[r2SCAN meta-GGA] Pd4Ru5O12 (space group P2/m): ΔHf = -0.86 eV per atom
[r2SCAN meta-GGA] BaLaGa3O7 (space group Cmm2), (100) surface: γ_surf = 1.27 J/m2
[r²SCAN+rVV10] tetragonal CsAuCl3(001) on a tetragonal ZnGa2S4(100) substrate: ideal work of separation = 0.118 J/m2, minimum atom–atom distance between film and substrate = 3.49 Å, interface dipole = -0.222 eV
[SevenNet-0+D3(BJ) (machine-learned potential)] ordered Cd0.25Zn0.75O (space group R-3m), +1% (0001) biaxial strain: mean atomic volume = 10.9 Å3/atom
[r²SCAN+rVV10] Ba3Mg2As4 (space group C2/m), at a temperature of 600 K: wavenumber below which modes carry 50% of the heat in a polycrystal with 100 nm grains = 50 cm⁻¹, wavenumber below which modes carry 90% of the heat in a polycrystal with 100 nm grains = 106 cm⁻¹
[MACE-MPA-0 (machine-learned potential)] NbPtCu4 (space group F-43m): lowest q = 0 optical phonon frequency ν_opt (minus sign if imaginary) = 88.22 cm⁻¹
[DFT-LDA] NpPd5Al2 (space group Fmmm), neutral vacancy on the Pd sublattice (12-fold site), 32-atom cell, chemical potentials of the pure elements: formation energy E_f = 2.04 eV
[DFT (PBEsol)] TlPS3(110) surface (space group Immm), 20.5 Å thick layer: valence band maximum below the vacuum level = 5.67 eV
[DFT (PBEsol)] ordered AlP0.4As0.2Sb0.4 (space group I-4m2) (remark: doubtful): direction-averaged optical dielectric constant = 10.26, long-wavelength refractive index n∞ averaged over polarisation directions = 3.203
[r²SCAN+rVV10] K2LiGeBr5 (space group Cmc21): ΔHf = -1.46 eV per atom
[r²SCAN+rVV10] CoTe2I (space group P-1): real part ε1 of the complex permittivity for 633 nm light = 5.5, absorptive part ε2 of the complex permittivity for 633 nm light = 15
[r2SCAN meta-GGA] BaLa2PdO5 (space group P4/mbm), at a temperature of 300 K: wavenumber below which modes carry 50% of the heat in a polycrystal with 100 nm grains = 99 cm⁻¹, wavenumber below which modes carry 90% of the heat in a polycrystal with 100 nm grains = 325 cm⁻¹